First-principles data

We ran HSE on monoclinic SrSiNb₂O₈ [#12] and found that its Si-site bond length averaged over the 6 nearest neighbours is 1.782 Å.